r2SCAN meta-GGA gives Mg3MoO6 (space group No. 146) a highest electromechanical coupling k² in the thickness-shear mode of 13.7 %, a highest e31,f under substrate clamping of 1.31 C m⁻² and a highest figure of merit for piezoelectric energy harvesting of 10.9 GPa.